Calculated properties

Sr₃PdAs₂ (space group #62), hydrogen interstitial defect by the study of a defect (r2SCAN+rVV10, against HSE06's band edges) -> defect formation energy for a midgap Fermi level, minimized over the allowed atomic chemical potentials 0.16 eV